First-principles data

Bi on BAs(001) | r2SCAN | interfacial energy γ: 0.67 J/m^2